## Pd₅Sr (space group P6/mmm)
r2SCAN results
mass per unit volume: 9.24 g cm⁻³
energy of cohesion: 4.10 eV/atom
N(E_F): 0.87 per eV per atom
experimental value: density 9.266 g/cm³ (Cu5Ca type)

## RbPb2Ta3O10 (space group Amm2)
r2SCAN results
mass per unit volume: 8.34 g cm⁻³
energy of cohesion: 6.27 eV/atom

## SrAl2TiO6 (space group Cmcm)
r2SCAN results
mass per unit volume: 3.78 g cm⁻³
energy above the convex hull of competing phases: 101 meV/atom
energy of cohesion: 6.35 eV/atom

## Cs₂GeF₆ (space group P3̄m1)
r2SCAN results
mass per unit volume: 4.61 g cm⁻³
energy above the convex hull of competing phases: 6 meV/atom
energy of cohesion: 4.18 eV/atom
experimental value: Cs2GeF6 (Fm-3m): density 4.1 g/cm³ (298 K)

## RbPaS3 (space group P63/mmc)
r2SCAN+rVV10 results
mass per unit volume: 4.45 g cm⁻³
energy of cohesion: 5.15 eV/atom

## SnTiO₃ (space group P3̄1m)
r2SCAN+rVV10 results
mass per unit volume: 3.58 g cm⁻³
energy above the convex hull of competing phases: 54 meV/atom
energy of cohesion: 5.95 eV/atom

## AgPd₂Mg (space group I4/mmm)
r2SCAN results
mass per unit volume: 9.06 g cm⁻³
energy of cohesion: 3.64 eV/atom
N(E_F): 0.28 per eV per atom

## TlFeF4 (space group Ama2)
PBE results
mass per unit volume: 4.40 g cm⁻³
energy above the convex hull of competing phases: 27 meV/atom
energy of cohesion: 3.99 eV/atom

## S₂O₂Cl₆ (space group P2₁/c)
r2SCAN+D4 results
mass per unit volume: 1.96 g cm⁻³
energy above the convex hull of competing phases: 15 meV/atom

## Co2O3 (space group R-3c), no spin
PBE results
mass per unit volume: 6.36 g cm⁻³
energy of cohesion: 4.92 eV/atom
experimental value: Co2O3 (phase not stated): density 5.18 g/cm³ (288 to 298 K)

## C14 Co₃Mo₂Si
r2SCAN results
mass per unit volume: 9.23 g cm⁻³
energy of cohesion: 5.20 eV/atom
N(E_F): 1.00 per eV per atom

## ilmenite NaSbO3 (space group R-3)
r2SCAN results
mass per unit volume: 4.94 g cm⁻³
energy of cohesion: 4.22 eV/atom
experimental value: density 4.82 g/cm³ (brizziite, specific gravity)

## Hg₂CsF₃ (space group P4/mmm)
r2SCAN results
mass per unit volume: 7.13 g cm⁻³
energy above the convex hull of competing phases: 137 meV/atom
energy of cohesion: 2.43 eV/atom

## Zn₅Sm (space group F4̄3m)
PBE results
mass per unit volume: 7.27 g cm⁻³
energy above the convex hull of competing phases: 167 meV/atom
N(E_F): 0.33 per eV per atom

## Bi₄GaTi₃Ba (space group P6/mmm), NSP calculation
r2SCAN results
mass per unit volume: 7.75 g cm⁻³
energy of cohesion: 3.51 eV/atom
N(E_F): 0.67 per eV per atom

## Hg5O3Br (space group P-1)
r2SCAN+rVV10 results
mass per unit volume: 10.46 g cm⁻³
energy above the convex hull of competing phases: 42 meV/atom
energy of cohesion: 1.90 eV/atom

## RhLaGe (space group Pmmn)
r2SCAN+rVV10 results
mass per unit volume: 8.06 g cm⁻³
energy above the convex hull of competing phases: 42 meV/atom
energy of cohesion: 5.65 eV/atom
N(E_F): 0.63 per eV per atom

## K2BaSrAs2 (space group P21/m)
r2SCAN+rVV10 results
mass per unit volume: 3.60 g cm⁻³
energy above the convex hull of competing phases: 11 meV/atom
energy of cohesion: 3.03 eV/atom

## Ga₂₅CsGe₂₃Te₂₄ (space group R3)
r2SCAN+rVV10 results
mass per unit volume: 4.72 g cm⁻³
energy above the convex hull of competing phases: 23 meV/atom
energy of cohesion: 3.43 eV/atom

## trirutile Ta₂ZnO₆
r2SCAN results
mass per unit volume: 8.42 g cm⁻³
energy above the convex hull of competing phases: 7 meV/atom
energy of cohesion: 6.61 eV/atom

## Ir₂LaB₂C (space group I4/mmm)
r2SCAN results
mass per unit volume: 11.74 g cm⁻³
energy above the convex hull of competing phases: 68 meV/atom
energy of cohesion: 7.00 eV/atom
N(E_F): 0.37 per eV per atom

## AlMn₂ (space group P6/mmm)
PBE results
mass per unit volume: 5.84 g cm⁻³
energy above the convex hull of competing phases: 103 meV/atom
energy of cohesion: 3.87 eV/atom
N(E_F): 0.53 per eV per atom

## Os₂PaYGe₄ (space group Immm)
r2SCAN results
mass per unit volume: 10.89 g cm⁻³
energy of cohesion: 5.81 eV/atom
N(E_F): 0.514 per eV per atom

## LuSBr (space group Pmmn)
optB86b-vdW results
mass per unit volume: 5.75 g cm⁻³
energy above the convex hull of competing phases: -13 meV/atom
experimental value: density 5.67 g/cm³ (FeOCl type, X-ray density)